Calculated properties

According to r2SCAN, TiV2Mo6 (#12) (remark: metallic, and in good metals electrons carry most of the heat) has a B/G of 2.72, a compressional wave velocity of 6.28 km s⁻¹, a v_t of 3.12 km s⁻¹, a mean sound velocity v_m of 3.50 km s⁻¹, a Debye temp. of 422 K and a κ_min of 1.1 W/m·K.

According to r2SCAN, ordered Sc0.5In0.5N (#156) (12 GPa) has a volume of 13 Å³/atom.

At the r2SCAN+rVV10 level, a neutral Se vacancy in K2Zn3Se4 (#72) (Se-rich growth conditions) shows a formation enthalpy of 2.9 eV.

According to r2SCAN, orthorhombic Cu2GeSe3 (Imm2) (+1% biaxial strain in the (001) plane, other dimensions held) has a lowest optical-branch frequency at the BZ center (negative for an imaginary mode) of 54.61 1/cm.